Calculated properties

At the DFT (LDA) level, Ge5P8Si (Pm) shows a volume of the conventional unit cell of 307.4 Å³ and a number of formula units Z of 1. At the r2SCAN+rVV10 level, CrSc2Se6Tl3 (C2/m) shows a volume of the conventional unit cell of 595.2 Å³ and a number of formula units Z of 2. According to GFN1-xTB (tight binding), diamond-cubic Ge (Fd-3m) has a volume of the conventional unit cell of 195.0 Å³ and a number of atoms in the cell of 8. At the r2SCAN+rVV10 level, LaOs2B2 (P6222) shows a volume of the conventional unit cell of 230.1 Å³, a number of atoms in the cell of 15 and a volume per atom of 15.34 Å³. At the DFT-PBEsol level, AsIn4N3 (P-43m) shows a volume of the conventional unit cell of 145.7 Å³ and a number of atoms in the cell of 8. At the PBE+D3(BJ) level, Br7ClHfZr (P1) shows a volume of the conventional unit cell of 317.5 Å³ and a number of formula units Z of 1. At the SevenNet-l3i5 (machine-learned potential) level, Zr2PbSiO8 (I-4m2) shows a volume of the conventional unit cell (Z = 2) of 309.8 Å³ and a volume per atom of 12.91 Å³. At the r2SCAN+rVV10 level, BiLaSb (P4/nmm) shows a volume of the conventional unit cell (Z = 2) of 189.5 Å³. At the DFT-PBE level, BeZnSeTe (R3m) shows a volume of the conventional unit cell (hexagonal axes) of 277.9 Å³ and a number of atoms in the cell of 12. At the DFT-PBEsol level, BaCuZn2 (R-3m) shows a volume of the conventional unit cell (hexagonal axes, Z = 3) of 271.4 Å³. According to DFT-r2SCAN, GaAl3As4 (Cm) has a volume of the conventional unit cell of 365.6 Å³ and a number of atoms in the cell of 16. At the DFT-PBEsol level, Fe4LaSc (F-43m) shows a volume of the conventional unit cell of 356.5 Å³ and a number of formula units Z of 4. At the DFT-PBE level, ZnSiN2 (R3m) shows a volume of the conventional unit cell (hexagonal axes, Z = 3) of 129.4 Å³. According to DFT-r2SCAN, antiperovskite Co3SnC (Pm-3m) has a volume of the conventional unit cell (Z = 1) of 55.95 Å³ and a volume per atom of 11.19 Å³. At the DFT-HSE06 level, AgC2InO6 (R-3) shows a volume of the conventional unit cell (hexagonal axes) of 361.2 Å³, a number of formula units Z of 3 and a volume per atom of 12.04 Å³. At the DFT-PBE level, B15Mo4Ti (P-62m) shows a volume of the conventional unit cell of 165.0 Å³ and a number of formula units Z of 1. According to DFT-PBEsol, BaCaCo2O5 (P4/mmm) (remark: doubtful) has a volume of the conventional unit cell of 104.4 Å³, a number of formula units Z of 1 and a volume per atom of 11.59 Å³. At the DFT-PBEsol level, Au5Ca (P6/mmm) shows a volume of the conventional unit cell of 120.6 Å³ and a number of formula units Z of 1. At the DFT-r2SCAN level, Br2Hf2HgI2 (C2/m) shows a volume of the conventional unit cell (Z = 2) of 455.0 Å³ and a volume per atom of 32.50 Å³. At the SevenNet-0+D3(BJ) (machine-learned potential) level, O3SnZn (C2) shows a volume of the conventional unit cell (Z = 2) of 169.6 Å³. According to r2SCAN+rVV10, In2MgS4 (Pnma) has a volume of the conventional unit cell (Z = 4) of 621.3 Å³. At the DFT-r2SCAN level, O2Te (C2) (remark: doubtful: it relaxed to a cell whose proportions differ from the given one's by over 8%) shows a volume of the conventional unit cell (12 atoms) of 188.8 Å³. At the DFT-r2SCAN level, N7Sc5Ti4 (C2/m) shows a volume of the conventional unit cell (Z = 2) of 383.0 Å³ and a volume per atom of 11.97 Å³. According to SevenNet-l3i5 (machine-learned potential), L12 Ni3Pt has a volume of the conventional unit cell (4 atoms) of 48.60 Å³. According to HSE12s, BaIr2Ti2 (I4/mmm) has a volume of the conventional unit cell of 211.2 Å³, a number of atoms in the cell of 10 and a volume per atom of 21.12 Å³. At the DFT-PBEsol level, Ag4AuSn (C2/m) shows a volume of the conventional unit cell of 211.7 Å³ and a number of formula units Z of 2. At the DFT-PBEsol level, Ca2MnNi2 (C2/m) shows a volume of the conventional unit cell of 185.4 Å³, a number of formula units Z of 2 and a volume per atom of 18.54 Å³. At the DFT-r2SCAN level, NdN (Fm-3m) shows a volume of the conventional unit cell of 137.1 Å³ and a number of atoms in the cell of 8. According to DFT-r2SCAN, AlOs3Ti2 (P-3m1) has a volume of the conventional unit cell of 85.44 Å³, a number of atoms in the cell of 6 and a volume per atom of 14.24 Å³. According to r2SCAN+rVV10, F6NO2Ta (Cmmm) has a volume of the conventional unit cell (20 atoms) of 260.4 Å³. At the PBE+D3(BJ) level, Mo4Se5Te3 (P3m1) shows a volume of the conventional unit cell of 255.7 Å³ and a number of atoms in the cell of 12. At the DFT-PBEsol level, Al2BiO8Sb (Cmmm) shows a volume of the conventional unit cell of 258.2 Å³, a number of atoms in the cell of 24 and a volume per atom of 10.76 Å³.